First-principles data

[r²SCAN+rVV10] Ba2SiS4 [Pnma]: cell volume (28 atoms) = 725.8 Å³
[r2SCAN] Si3Ge3N8 [C2, monoclinic]: volume of the unit cell (28 atoms) = 290.6 Å³
[PET-OMat-S (machine-learned potential)] U2Rh2Sn [P4/mbm]: volume of the conventional unit cell (10 atoms) = 206.9 Å³
[HSE06] Rb2ClBr [P4/mmm, tetragonal]: unit cell volume = 159.1 Å³, number of formula units Z = 1
[PET-OMat-S (machine-learned potential)] CoAu2CuIn2 [P3m1]: cell volume V = 102.7 Å³, number of formula units Z = 1
[SG4] YCu7O12 [Im-3, cubic]: conventional cell volume (Z = 2) = 377.3 Å³
[PBEsol] α-CsPbBr3: volume of the conventional unit cell = 203.3 Å³, number of atoms in the cell = 5
[PBEsol] DyHf2Zr [Pmm2, orthorhombic]: cell volume V (4 atoms) = 92.41 Å³, volume per atom = 23.10 Å³
[PET-OMat-S (machine-learned potential)] AuHg2GaS4 [I-42m, tetragonal]: cell volume V (Z = 2) = 388.5 Å³
[rSCAN] AgCuSnBi [P3m1, trigonal]: volume of the conventional unit cell = 89.81 Å³, number of atoms in the cell = 4
[r²SCAN+rVV10] Na3InS3 [C2/c, monoclinic]: cell volume = 1376 Å³, number of atoms in the cell = 56
[EAM (force field)] Co2NiCu2 [R-3m, rhombohedral]: unit-cell volume (hexagonal axes, 15 atoms) = 170.4 Å³
[MACE-MPA-0 (machine-learned potential)] tetragonal AgGaS2: unit cell volume (16 atoms) = 355.5 Å³
[PET-OMat-S (machine-learned potential)] InSnSb [F-43m, cubic]: unit cell volume = 404.4 Å³, number of formula units Z = 4
[SevenNet-l3i5+D3(BJ) (machine-learned potential)] Na2TeF6 [P-31m, trigonal]: unit cell volume (9 atoms) = 132.9 Å³
[PBEsol] Ta2NbAl5 [I4/mmm]: cell volume = 257.0 Å³, number of formula units Z = 2
[PBEsol] NiCu [Pm-3m, cubic]: cell volume V = 21.70 Å³, number of formula units Z = 1, volume per atom = 10.85 Å³
[r2SCAN] Sc4Ti4Si3Ge [I4mm]: unit-cell volume (24 atoms) = 438.4 Å³
[r2SCAN] CaRu2Zn2B [P4/mmm]: cell volume (Z = 1) = 94.74 Å³
[PBEsol] RbAgC2 [P42/mmc]: unit cell volume = 212.5 Å³, number of atoms in the cell = 8, volume per atom = 26.56 Å³
[r2SCAN] ZrPdSi [Pnma, orthorhombic]: unit cell volume = 196.9 Å³, number of formula units Z = 4
[SevenNet-0 (machine-learned potential)] CuPbAs [P42/mmc, tetragonal]: cell volume (Z = 2) = 164.8 Å³, volume per atom = 27.47 Å³
[PBE] TbWFe11 [Imm2, orthorhombic]: conventional cell volume = 337.5 Å³, number of atoms in the cell = 26, volume per atom = 12.98 Å³
[HSE06] Nb2PtAl3 [Cmmm, orthorhombic]: cell volume = 189.8 Å³, number of formula units Z = 2, volume per atom = 15.81 Å³
[r2SCAN] BaCaAs2 [P-6m2, hexagonal]: unit cell volume = 126.4 Å³, number of formula units Z = 1, volume per atom = 31.60 Å³
[PBE] La2Ag3Cu3Al4 [Amm2]: unit cell volume (Z = 2) = 453.9 Å³
[HSE06+D3] Ba2(NO2)(OH)3 [Amm2, orthorhombic]: volume of the unit cell (Z = 2) = 302.5 Å³
[PBE] HgSiN2 [P3m1, trigonal]: unit-cell volume (Z = 1) = 50.68 Å³, volume per atom = 12.67 Å³
[OFR2] Heusler MnRu2Sb: unit cell volume (Z = 4) = 235.3 Å³
[r²SCAN+D3(BJ)] KPb2C2O6F [P63/mmc, hexagonal]: volume of the unit cell = 333.9 Å³, number of atoms in the cell = 24, volume per atom = 13.91 Å³
[r2SCAN] Ba3La2O6 [P-3m1, trigonal]: volume of the conventional unit cell = 213.0 Å³, number of formula units Z = 1, volume per atom = 19.36 Å³
[r2SCAN] Rb2KNaCu2Sb2 [Pm, monoclinic]: unit cell volume = 261.4 Å³, number of formula units Z = 1, volume per atom = 32.67 Å³